Simulation summary

* Cs8Au5I (space group I-4): DFT-r2SCAN average volume of cesium atoms by Bader partitioning 41.7 Å3, average volume of gold atoms by Bader partitioning 52.4 Å3, average volume of iodine atoms by Bader partitioning 58.5 Å3
* Sc$_{2}$Se$_{2}$S (space group C2/m): DFT-r2SCAN average volume of scandium atoms by Bader partitioning 10.5 Å3, average volume of selenium atoms by Bader partitioning 32.8 Å3, average volume of sulfur atoms by Bader partitioning 29.2 Å3
* Zr4Re2N (space group Fd-3m): DFT-r2SCAN average volume of zirconium atoms by Bader partitioning 14.2 Å3, average volume of rhenium atoms by Bader partitioning 25.3 Å3, average volume of nitrogen atoms by Bader partitioning 12.6 Å3
* NaIBr$_{3}$ (space group P-1): r2SCAN+rVV10 average volume of sodium atoms by Bader partitioning 10.4 Å3, average volume of iodine atoms by Bader partitioning 37.9 Å3, average volume of bromine atoms by Bader partitioning 38.0 Å3
* SrCu$_{2}$O$_{3}$ (space group Cmmm): DFT-r2SCAN average volume of strontium atoms by Bader partitioning 15.8 Å3, average volume of copper atoms by Bader partitioning 12.2 Å3, average volume of oxygen atoms by Bader partitioning 13.0 Å3
* C$_{18}$H$_{20}$O$_{4}$ (space group P-1): r2SCAN+rVV10 average volume of carbon atoms by Bader partitioning 9.4 Å3, average volume of hydrogen atoms by Bader partitioning 6.4 Å3, average volume of oxygen atoms by Bader partitioning 13.3 Å3
* LaCuGeN (space group P4/nmm): DFT-r2SCAN average volume of lanthanum atoms by Bader partitioning 20.3 Å3, average volume of copper atoms by Bader partitioning 14.0 Å3, average volume of germanium atoms by Bader partitioning 16.6 Å3, average volume of nitrogen atoms by Bader partitioning 15.4 Å3
* Ba$_{2}$Co$_{3}$N$_{2}$ (space group Cmce): DFT-r2SCAN average volume of barium atoms by Bader partitioning 27.8 Å3, average volume of cobalt atoms by Bader partitioning 18.8 Å3, average volume of nitrogen atoms by Bader partitioning 12.6 Å3
* Hf$_{2}$CTe (space group P6$_{3}$/mmc): DFT-r2SCAN average volume of hafnium atoms by Bader partitioning 13.3 Å3, average volume of carbon atoms by Bader partitioning 15.3 Å3, average volume of tellurium atoms by Bader partitioning 28.2 Å3
* Sr$_{2}$Fe$_{2}$P$_{2}$N (space group C2/m): DFT-r2SCAN average volume of strontium atoms by Bader partitioning 18.0 Å3, average volume of iron atoms by Bader partitioning 12.1 Å3, average volume of phosphorus atoms by Bader partitioning 26.9 Å3, average volume of nitrogen atoms by Bader partitioning 14.9 Å3
* Ca$_{2}$InSnN (space group P4/mmm): DFT-r2SCAN average volume of calcium atoms by Bader partitioning 13.6 Å3, average volume of indium atoms by Bader partitioning 23.6 Å3, average volume of tin atoms by Bader partitioning 41.8 Å3, average volume of nitrogen atoms by Bader partitioning 16.0 Å3
* Sc$_{3}$CoNi$_{8}$ (space group R3m): DFT-r2SCAN average volume of scandium atoms by Bader partitioning 10.3 Å3, average volume of cobalt atoms by Bader partitioning 14.0 Å3, average volume of nickel atoms by Bader partitioning 13.7 Å3
* BaMgPt$_{2}$Sn (space group I-4m2): DFT-r2SCAN average volume of barium atoms by Bader partitioning 25.3 Å3, average volume of magnesium atoms by Bader partitioning 6.6 Å3, average volume of platinum atoms by Bader partitioning 31.0 Å3, average volume of tin atoms by Bader partitioning 23.0 Å3
* RbGdW$_{2}$O$_{8}$ (space group C2/c): DFT-r2SCAN average volume of rubidium atoms by Bader partitioning 22.8 Å3, average volume of gadolinium atoms by Bader partitioning 14.2 Å3, average volume of tungsten atoms by Bader partitioning 9.2 Å3, average volume of oxygen atoms by Bader partitioning 13.5 Å3
* Ag$_{3}$Ga$_{2}$Sn$_{2}$ (space group P-1): DFT-r2SCAN average volume of silver atoms by Bader partitioning 20.6 Å3, average volume of gallium atoms by Bader partitioning 17.7 Å3, average volume of tin atoms by Bader partitioning 25.4 Å3
* Sc$_{2}$MnPd (space group P4/mmm): DFT-r2SCAN average volume of scandium atoms by Bader partitioning 11.8 Å3, average volume of manganese atoms by Bader partitioning 23.8 Å3, average volume of palladium atoms by Bader partitioning 26.4 Å3
* YSc6Te8 (space group Fm-3m): r2SCAN+rVV10 average volume of yttrium atoms by Bader partitioning 16.2 Å3, average volume of scandium atoms by Bader partitioning 12.4 Å3, average volume of tellurium atoms by Bader partitioning 38.9 Å3
* YSb3Te6 (space group P21/m): r2SCAN+rVV10 average volume of yttrium atoms by Bader partitioning 16.7 Å3, average volume of antimony atoms by Bader partitioning 26.6 Å3, average volume of tellurium atoms by Bader partitioning 39.4 Å3
* CaNi2Al8 (space group Pbam): DFT-r2SCAN average volume of calcium atoms by Bader partitioning 13.7 Å3, average volume of nickel atoms by Bader partitioning 29.3 Å3, average volume of aluminum atoms by Bader partitioning 13.1 Å3
* TlYSi2O6 (space group C2/c): DFT-r2SCAN average volume of thallium atoms by Bader partitioning 24.9 Å3, average volume of yttrium atoms by Bader partitioning 12.4 Å3, average volume of silicon atoms by Bader partitioning 2.9 Å3, average volume of oxygen atoms by Bader partitioning 15.5 Å3
* LaZrRh (space group P4/nmm): DFT-r2SCAN average volume of lanthanum atoms by Bader partitioning 26.5 Å3, average volume of zirconium atoms by Bader partitioning 16.4 Å3, average volume of rhodium atoms by Bader partitioning 31.3 Å3
* MnTiTeO$_{6}$ (space group P-31c): r2SCAN+U average volume of manganese atoms by Bader partitioning 10.5 Å3, average volume of titanium atoms by Bader partitioning 6.8 Å3, average volume of tellurium atoms by Bader partitioning 8.4 Å3, average volume of oxygen atoms by Bader partitioning 13.2 Å3
* Fe$_{3}$PtAl$_{4}$ (space group Pmmm): DFT-r2SCAN average volume of iron atoms by Bader partitioning 16.9 Å3, average volume of platinum atoms by Bader partitioning 26.1 Å3, average volume of aluminum atoms by Bader partitioning 6.9 Å3
* Ba$_{4}$AgBi (space group C2/c): DFT-r2SCAN average volume of barium atoms by Bader partitioning 43.1 Å3, average volume of silver atoms by Bader partitioning 49.1 Å3, average volume of bismuth atoms by Bader partitioning 64.4 Å3
* Ca$_{2}$Mn$_{12}$P$_{7}$ (space group P-6): DFT-r2SCAN average volume of calcium atoms by Bader partitioning 12.4 Å3, average volume of manganese atoms by Bader partitioning 11.8 Å3, average volume of phosphorus atoms by Bader partitioning 19.6 Å3
* C$_{6}$H$_{3}$Li$_{2}$N$_{3}$O$_{7}$ (space group P2$_{1}$): r2SCAN+rVV10 average volume of lithium atoms by Bader partitioning 3.1 Å3, average volume of carbon atoms by Bader partitioning 7.6 Å3, average volume of oxygen atoms by Bader partitioning 16.1 Å3, average volume of nitrogen atoms by Bader partitioning 11.6 Å3, average volume of hydrogen atoms by Bader partitioning 4.1 Å3
* Cs$_{4}$SnSiSe$_{6}$ (space group Cm): r2SCAN+rVV10 average volume of cesium atoms by Bader partitioning 40.3 Å3, average volume of tin atoms by Bader partitioning 21.5 Å3, average volume of silicon atoms by Bader partitioning 8.9 Å3, average volume of selenium atoms by Bader partitioning 43.3 Å3
* La$_{2}$MgCo$_{2}$ (space group Immm): DFT-r2SCAN average volume of lanthanum atoms by Bader partitioning 25.4 Å3, average volume of magnesium atoms by Bader partitioning 11.3 Å3, average volume of cobalt atoms by Bader partitioning 26.3 Å3
* Pd$_{6}$AgAu$_{5}$ (space group P2/m): DFT-r2SCAN average volume of palladium atoms by Bader partitioning 15.3 Å3, average volume of silver atoms by Bader partitioning 14.9 Å3, average volume of gold atoms by Bader partitioning 17.3 Å3
* Ag(O2)2F (space group C2/m): r2SCAN+rVV10 average volume of silver atoms by Bader partitioning 20.4 Å3, average volume of oxygen atoms by Bader partitioning 12.5 Å3, average volume of fluorine atoms by Bader partitioning 12.7 Å3
* Zr$_{4}$CoNiBi$_{2}$ (space group Pm): DFT-r2SCAN average volume of zirconium atoms by Bader partitioning 16.2 Å3, average volume of cobalt atoms by Bader partitioning 20.4 Å3, average volume of nickel atoms by Bader partitioning 20.4 Å3, average volume of bismuth atoms by Bader partitioning 30.7 Å3
* ordered CdTe$_{0.5}$Se$_{0.5}$ (space group P-4m2): r2SCAN+rVV10 average volume of cadmium atoms by Bader partitioning 23.4 Å3, average volume of tellurium atoms by Bader partitioning 43.4 Å3, average volume of selenium atoms by Bader partitioning 35.5 Å3